tetragonal gadolinium titanium germanide GdTiGe (P4/nmm, #129); r²SCAN; ε′(633 nm) 7.8; imaginary dielectric function ε$_{2}$(633 nm) 16
hexagonal ErAgPb intermetallic (P$\bar{6}$2m, #189); HSE; undoped conductivity σ divided by scattering time τ at room temperature 46 ×10¹⁸ per Ω m s; undoped conductivity σ divided by scattering time τ at 600 K 48 ×10¹⁸ per Ω m s; undoped conductivity σ divided by scattering time τ at 900 K 51 ×10¹⁸ per Ω m s
triclinic RbSbBrF$_{3}$ (P$\bar{1}$, #2); r²SCAN; maximum polar LO phonon wavenumber 562 cm-1
LaTa3O9 (C2/m); r²SCAN shifted to the HSE06 gap; direct absorption onset at α = 1 μm⁻¹ 4.37 eV; calculated onset energy in excess of the band gap E$_{g}$ 0.55 eV; direct absorption onset at α = 10 μm⁻¹ 4.96 eV; absorption coefficient at 589 nm from direct transitions 0.00 per μm; photovoltaic efficiency limit of a 0.5 μm film from direct optical transitions 0.0 %
trigonal LaScZn$_{2}$In$_{2}$ intermetallic (P3m1, #156); r²SCAN; elastic constant C$_{11}$ 140 GPa; elastic constant C$_{12}$ 45.6 GPa; elastic constant C$_{13}$ 38.0 GPa; elastic constant C$_{33}$ 101 GPa; elastic constant C$_{44}$ 56.9 GPa; elastic constant C$_{14}$ 0.3 GPa
orthorhombic Co$_{2}$Ni$_{5}$Cu intermetallic (Immm, #71); r²SCAN; free-carrier plasma energy without interband screening 5.69 eV; smallest principal Drude plasma energy ħω_p 5.14 eV; plasmonic figure of merit −ε′/ε″ at 633 nm 0.58; percentage of solar radiation absorbed by an opaque slab 29 %; visible light transmission (VLT) through a 10 nm film 19 %; hyperbolic bandwidth 0.00 eV
Au2N4TeSe (P-1), P-1 order with 67% unlike pairs; rev-vdW-DF2 (remark: doubtful: the cell isn't fully relaxed); energy per atom referenced to the P1 atomic arrangement -2.856 meV atom⁻¹
orthorhombic potassium lanthanum tin oxide KLaSn$_{2}$O$_{6}$ (Imm2, #44); LC-ωPBE; lowest ω$_{opt}$(Γ) (< 0 if imaginary) -81.00 cm-1
rhombohedral NiPt$_{2}$Ag$_{3}$Bi$_{6}$ intermetallic (R$\bar{3}$, #148); HSE; density of states N(E) averaged over approximately E$_{F}$ ± 0.4 eV 0.301 states/eV per atom; G$_{VRH}$ 22.23 GPa; E$_{Hill}$ 60.71 GPa; maximum zone-centre phonon frequency ω$_{max}$ of the modelled cell 162.7 cm-1; ΔE$_{mix}$ vs. P$\bar{3}$m1 PtAgBi$_{2}$ and P$\bar{3}$m1 NiAgBi$_{2}$ 1.123 meV atom⁻¹; Voigt-Reuss-Hill Poisson ratio ν$_{VRH}$ 0.366
Pd5SbTe (P4/mmm); r²SCAN; reflectance at a wavelength of 450 nm 39 %; reflectance at a wavelength of 550 nm 45 %; reflectance at a wavelength of 633 nm 56 %; reflectance at a wavelength of 650 nm 57 %
Hf3Al5 (Pmmm); r²SCAN; shear modulus 81.2 GPa; elastic modulus 197 GPa; Poisson's ratio ν 0.21; mass density 7.81 g/cm3; bulk modulus 114 GPa; A^U 0.24
MgW6O12 (R-3); r²SCANh; formation energy from the elements -2.1 eV per atom
monoclinic C$_{16}$H$_{17}$ClO$_{2}$Sn(010) slab (Cc, #9), outermost layer H, subsurface H (out of HC), C$_{2}$Cl (out of HC$_{4}$Cl), H (out of H$_{2}$C), C (out of HC$_{2}$), HC, HC, HC (out of HC$_{2}$), HC (out of H$_{2}$C), O, H, HC$_{2}$ (out of HC$_{4}$Cl), H$_{3}$C, C (out of HC), H and Sn; r²SCAN+rVV10; tensile surface stress τ averaged over in-plane directions 0.1 N/m
tetragonal MgCdSi$_{2}$P$_{4}$ (I$\bar{4}$, #82), at a temperature of 300 K; r²SCAN; lattice contribution to the thermal conductivity along a within one grain of size 100 nm 5.4 W/m·K; phonon thermal conductivity in the b direction inside one 100 nm grain 5.4 W/m·K; c-axis lattice thermal conductivity of a single 100 nm grain 4.5 W/m·K
monoclinic InGa$_{3}$NAs$_{3}$ (Pm, #6); GGA-PBEsol; formation energy from the elements -0.2 eV per atom
orthorhombic iron gallium germanide Fe$_{14}$GaGe (Cmmm, #65); r²SCAN; Ge quadrupolar coupling magnitude 13.7 MHz; highest nuclear quadrupole resonance frequency of germanium 2.21 MHz